Simulation summary

* Sc₂(CO₃)₃ (I2₁3): DFT (r2SCAN) energy above hull 0.0 meV/atom, cohesive energy 6.29 eV/atom, density 2.63 g/cm³
* Rb₂Sc₂Sb₂O (I4/mmm): r2SCAN+rVV10 energy above hull 38 meV/atom, cohesive energy 4.19 eV/atom, density 4.53 g/cm³, formation energy with spin-orbit coupling -1.542 eV/atom